Computed values

In experiments on BP (F-43m), the bulk modulus is 173 GPa. When tetragonal BP in P4_2/mnm, No. 136 is calculated with r²SCAN, the B_0 is 156 GPa.
When tetragonal Ba2TiSi2O8(100) grown on hexagonal tungsten diselenide (0001) is calculated with r2SCAN+rVV10 with HSE06 band edges, the barrier height for holes going from the film to the substrate is -2.77 eV and the barrier height for electrons going from the substrate to the film is 1.67 eV.
When tetragonal CsBr2 in I4/mmm, No. 139 is calculated with r2SCAN+rVV10, the m_e* (∥ ab) is 7.9 mₑ and the effective electron mass in the c direction is 0.56 mₑ.
When monoclinic BaYMnTe4 in P2_1/m, No. 11 is calculated with r2SCAN+rVV10, the energy above hull (E_hull) is 75 meV atom⁻¹, the cohesive energy E_c is 4.19 eV per atom and the density is 5.78 g/cm^3.
When NiAs-type TiS is calculated with LDA (remark: without LO-TO splitting), the highest phonon wavenumber at q = 0 (without LO–TO splitting) is 371 1/cm.
When monoclinic C4H5N3 in C2/c, No. 15 is calculated with r2SCAN+rVV10, the energy above hull (E_hull) is 179 meV atom⁻¹, the cohesive energy E_c is 4.78 eV per atom and the density is 1.50 g/cm^3.
We ran r2SCAN+rVV10 on trigonal Cs2KI3 in P-3m1, No. 164 and found that its CBM effective mass is 0.36 mₑ.
When tetragonal Sr2IrO4 in I4/mmm, No. 139 is calculated with r²SCAN (remark: has imaginary modes; may be too low, without LO-TO splitting), the max. phonon frequency is 840 1/cm.
When hexagonal Pt2Si3(0001) in P6_3/mmc, No. 194 (Si-terminated, with Pt beneath) is calculated with r²SCAN, the mean of the two principal surface stresses (tension positive) is 0.5 N/m.
We ran r²SCAN on orthorhombic PbGe5 in Imm2, No. 44 and found that its lowest optical phonon frequency at Γ (imaginary shown as negative) is 47.70 1/cm.
We ran r²SCAN on KSrRhF6 in P312 and found that its atomic volume is 16.6 Å³/atom.
We ran LDA on hexagonal Ba4Pt2AuZn in P-6m2, No. 187 (remark: doubtful: it includes the strain energy of another functional's geometry) and found that its formation enthalpy is -0.53 eV per atom.
When orthorhombic InS in Pnnm, No. 58 is calculated with r²SCAN, the Fröhlich coupling constant α for electrons is 0.741, the electron polaron binding energy is 24 meV, the polaronic electron mass is 0.43 mₑ, the hole Fröhlich parameter α_h is 0.880, the polaron binding energy for holes is 29 meV and the polaronic hole mass is 0.69 mₑ.
We ran PBEsol+DMFT at 600 K with a fixed double counting, paramagnetic on tetragonal Fe5Ge in P4/mmm, No. 123 (double counting: fixed, bands: pbesol, kelvin: 600) and found that its E_g (DMFT, paramagnetic) is 0.0 eV, its DMFT long-time local moment along one axis in the paramagnetic state, maximum over sites is 2.18 μ_B and its highest DMFT-calculated instantaneous local moment along the quantization axis is 2.54 μ_B.
When Mo2ReSe6 in Cm is calculated with HSE06+D3(BJ), the calculated energy band gap is 0.00 eV.
We ran HSE06 on Hf3BSe3 in P21/m and found that its calculated energy band gap is 0.00 eV.
When rhombohedral CaC6 in R-3m, No. 166 is calculated with r²SCAN, the plasma energy ħω_p is 6.04 eV, the rms electron group velocity at E_F is 8.49 ×10⁵ m/s, the ρλ is 11.8 ×10⁻¹⁶ Ω m², the minimum plasma energy ħω_p is 3.39 eV, the plasma frequency along the direction where it is highest is 7.00 eV and the best-axis ρλ is 8.99 ×10⁻¹⁶ Ω m².
We ran r²SCAN on Sr2Au4In2Al in I4/mmm and found that its atomic volume is 24.1 Å³/atom.
When orthorhombic SrAgZn2In in Imm2, No. 44 is calculated with HSEsol, the atomic volume is 22.4 Å³/atom.
We ran r²SCAN on monoclinic NiPtSb4 in P2/m, No. 10 and found that its Ni 3d projected DOS at the Fermi level (states/eV per Ni atom) is 0.40, its Pt 5d projected DOS at the Fermi level (states/eV per Pt atom) is 0.16, its Sb 5s projected DOS at the Fermi level (states/eV per Sb atom) is 0.056 and its Sb 5p projected DOS at the Fermi level (states/eV per Sb atom) is 0.27.
We ran r2SCAN+rVV10 on monoclinic K2ZnI4 in P2_1, No. 4 and found that its energy above hull (E_hull) is 0.0 meV atom⁻¹, its cohesive energy E_c is 2.60 eV per atom, its density is 3.88 g/cm^3 and its SOC-corrected formation energy is -1.254 eV per atom.
When triclinic C12H15ClN2O2S in P-1, No. 2 is calculated with r2SCAN+rVV10, the elastic stiffness C44 is 7.3 GPa, the elastic stiffness C55 is 7.7 GPa, the elastic stiffness C66 is 4.8 GPa, the elastic stiffness C14 is -1.5 GPa, the elastic stiffness C15 is -1.4 GPa and the elastic stiffness C16 is -0.8 GPa.
We ran r2SCAN+rVV10 on orthorhombic Na2PuCl5 in Cmcm, No. 63 and found that its site-resolved magnetic moment (Pu) is 4.67 μ_B.
When monoclinic Li2NbO3 in C2/m, No. 12 is calculated with HSE06, the calculated energy band gap is 1.64 eV.
When α-FeP4 in P21/c (at 300 K) is calculated with r²SCAN, the percentage ratio of third-order to harmonic forces under classical thermal sampling is 11, the four-phonon scattering as a percentage of all scattering of heat-carrying phonons is 3 and the 100 × κ_C/(κ_P + κ_C) is 1.
We ran HSE06 on triclinic C8H20BiCuI5N in P-1, No. 2 and found that its calculated energy band gap is 3.02 eV.
We ran r²SCAN on BiSc6S4 in Cmcm and found that its (ρλ)_max (worst transport axis) is 43.2 ×10⁻¹⁶ Ω m².
We ran r2SCAN+rVV10 on tetragonal LiBiO2 in P4/nmm, No. 129 and found that its average net Bader charge per Li atom is 0.89 e, its average net Bader charge per Bi atom is 1.78 e and its average net Bader charge per O atom is -1.33 e.
When orthorhombic PdRuO4(1 0 0) in Cmmm, No. 65 is calculated with RPBE, the *OH adsorption energy ΔE from RPBE is 1.17 eV.
We ran r2SCAN+rVV10 on rhombohedral Ba4GaSb3O12 in R-3m, No. 166 and found that its formation enthalpy is -2.39 eV per atom.
We ran r²SCAN on LaPdAu in Cmcm and found that its EFG V_zz (Pd) is -13.8 ×10²¹ V/m² and its EFG asymmetry parameter η at the Pd site is 0.94.
When rhombohedral BaCdSbI in R-3m, No. 166 is calculated with r2SCAN+rVV10, the m_e* (DOS) is 0.34 mₑ, the effective conduction band density of states (300 K) is 4.9e+18 per cm³, the energy separation between the two lowest conduction bands is 1.16 eV, the hole effective mass m_p* is 0.80 mₑ, the hole DOS mass m_dh is 1.8 mₑ and the 300 K effective density of valence-band states N_V is 5.9e+19 per cm³.